First-principles data

Task: estimate the DFT-r2SCAN result for tetragonal Al2SiO (I-42d, tetragonal).
Answer: heat capacity C_v at 50 K 12.8 J/(mol K), heat capacity C_v at 100 K 32.8 J/(mol K), heat capacity C_v at 200 K 66.0 J/(mol K), heat capacity C_v at 298 K 81.2 J/(mol K), heat capacity C_v at 600 K 94.4 J/(mol K) and heat capacity C_v at 1000 K 98.0 J/(mol K)

Task: estimate the DFT-r2SCAN result for cubic ordered In0.75Ga0.25P (P-43m, cubic).
Answer: heat capacity C_v at 50 K 13.2 J/(mol K), heat capacity C_v at 100 K 25.6 J/(mol K), heat capacity C_v at 200 K 39.8 J/(mol K), heat capacity C_v at 298 K 44.8 J/(mol K), heat capacity C_v at 600 K 48.6 J/(mol K) and heat capacity C_v at 1000 K 49.4 J/(mol K)

Task: estimate the DFT-r2SCAN result for Ca2ThSi8O20 (I422).
Answer: heat capacity C_v at 50 K 81 J/(mol K), heat capacity C_v at 100 K 198 J/(mol K), heat capacity C_v at 200 K 384 J/(mol K), heat capacity C_v at 298 K 499 J/(mol K), heat capacity C_v at 600 K 663 J/(mol K) and heat capacity C_v at 1000 K 728 J/(mol K)

Q: What does DFT-r2SCAN give for orthorhombic Mg2BaO3 (Immm, orthorhombic)?
A: The heat capacity C_v at 50 K is 17.4 J/(mol K), the heat capacity C_v at 100 K is 46.8 J/(mol K), the heat capacity C_v at 200 K is 96.0 J/(mol K), the heat capacity C_v at 298 K is 120.0 J/(mol K), the heat capacity C_v at 600 K is 141.0 J/(mol K) and the heat capacity C_v at 1000 K is 146.4 J/(mol K).

Q: What does DFT-r2SCAN give for orthorhombic InO2H (Pmn21, orthorhombic)?
A: The heat capacity C_v at 50 K is 8.8 J/(mol K), the heat capacity C_v at 100 K is 24.4 J/(mol K), the heat capacity C_v at 200 K is 48.8 J/(mol K), the heat capacity C_v at 298 K is 61.6 J/(mol K), the heat capacity C_v at 600 K is 79.6 J/(mol K) and the heat capacity C_v at 1000 K is 88.8 J/(mol K).

Q: What does r2SCAN+U give for trigonal RuCoBaO6 (P312, trigonal)?
A: The heat capacity C_v at 50 K is 32.4 J/(mol K), the heat capacity C_v at 100 K is 68.4 J/(mol K), the heat capacity C_v at 200 K is 129.6 J/(mol K), the heat capacity C_v at 298 K is 166.5 J/(mol K), the heat capacity C_v at 600 K is 206.1 J/(mol K) and the heat capacity C_v at 1000 K is 217.8 J/(mol K).

Q: What does DFT-r2SCAN give for trigonal InLaTeO6 (P-31c, trigonal)?
A: The heat capacity C_v at 50 K is 32.4 J/(mol K), the heat capacity C_v at 100 K is 74.7 J/(mol K), the heat capacity C_v at 200 K is 136.8 J/(mol K), the heat capacity C_v at 298 K is 171.9 J/(mol K), the heat capacity C_v at 600 K is 207.9 J/(mol K) and the heat capacity C_v at 1000 K is 218.7 J/(mol K).

Q: What does DFT-r2SCAN give for Li3Zn2SbO6 (C2/m)?
A: The heat capacity C_v at 50 K is 28 J/(mol K), the heat capacity C_v at 100 K is 90 J/(mol K), the heat capacity C_v at 200 K is 188 J/(mol K), the heat capacity C_v at 298 K is 236 J/(mol K), the heat capacity C_v at 600 K is 281 J/(mol K) and the heat capacity C_v at 1000 K is 293 J/(mol K).

Q: What does DFT-r2SCAN give for LaCu2In (Fm-3m)?
A: The heat capacity C_v at 50 K is 55.6 J/(mol K), the heat capacity C_v at 100 K is 84.0 J/(mol K), the heat capacity C_v at 200 K is 95.2 J/(mol K), the heat capacity C_v at 298 K is 97.6 J/(mol K), the heat capacity C_v at 600 K is 99.2 J/(mol K) and the heat capacity C_v at 1000 K is 99.6 J/(mol K).

Task: estimate the r2SCAN+rVV10 result for hexagonal Sr3SbN (P63/mmc, hexagonal).
Answer: heat capacity C_v at 50 K 50.5 J/(mol K), heat capacity C_v at 100 K 84.0 J/(mol K), heat capacity C_v at 200 K 107.5 J/(mol K), heat capacity C_v at 298 K 116.0 J/(mol K), heat capacity C_v at 600 K 122.5 J/(mol K) and heat capacity C_v at 1000 K 124.0 J/(mol K)

Task: estimate the DFT-r2SCAN result for Ta4Ni2C (Fd-3m).
Answer: heat capacity C_v at 50 K 44.1 J/(mol K), heat capacity C_v at 100 K 100.8 J/(mol K), heat capacity C_v at 200 K 138.6 J/(mol K), heat capacity C_v at 298 K 153.3 J/(mol K), heat capacity C_v at 600 K 168.0 J/(mol K) and heat capacity C_v at 1000 K 172.2 J/(mol K)

Task: estimate the r2SCAN+rVV10 result for triclinic ZnAs2F12 (P-1, triclinic).
Answer: heat capacity C_v at 50 K 58 J/(mol K), heat capacity C_v at 100 K 130 J/(mol K), heat capacity C_v at 200 K 234 J/(mol K), heat capacity C_v at 298 K 290 J/(mol K), heat capacity C_v at 600 K 346 J/(mol K) and heat capacity C_v at 1000 K 364 J/(mol K)

Task: estimate the DFT-r2SCAN result for orthorhombic WCa2SrN4 (Pmn21, orthorhombic).
Answer: heat capacity C_v at 50 K 31.2 J/(mol K), heat capacity C_v at 100 K 72.8 J/(mol K), heat capacity C_v at 200 K 127.2 J/(mol K), heat capacity C_v at 298 K 154.4 J/(mol K), heat capacity C_v at 600 K 184.8 J/(mol K) and heat capacity C_v at 1000 K 193.6 J/(mol K)

Task: estimate the DFT-r2SCAN result for orthorhombic GaHf3C (Cmcm, orthorhombic).
Answer: heat capacity C_v at 50 K 34.5 J/(mol K), heat capacity C_v at 100 K 73.0 J/(mol K), heat capacity C_v at 200 K 99.0 J/(mol K), heat capacity C_v at 298 K 110.0 J/(mol K), heat capacity C_v at 600 K 120.5 J/(mol K) and heat capacity C_v at 1000 K 123.0 J/(mol K)

Task: estimate the DFT-r2SCAN result for monoclinic Ca2LiSiN3 (P21/c, monoclinic).
Answer: heat capacity C_v at 50 K 13.3 J/(mol K), heat capacity C_v at 100 K 45.5 J/(mol K), heat capacity C_v at 200 K 97.3 J/(mol K), heat capacity C_v at 298 K 126.0 J/(mol K), heat capacity C_v at 600 K 158.9 J/(mol K) and heat capacity C_v at 1000 K 168.7 J/(mol K)

Task: estimate the r2SCAN+rVV10 result for orthorhombic TiNF (Pmmn, orthorhombic).
Answer: heat capacity C_v at 50 K 6.0 J/(mol K), heat capacity C_v at 100 K 21.0 J/(mol K), heat capacity C_v at 200 K 43.8 J/(mol K), heat capacity C_v at 298 K 56.1 J/(mol K), heat capacity C_v at 600 K 69.0 J/(mol K) and heat capacity C_v at 1000 K 72.6 J/(mol K)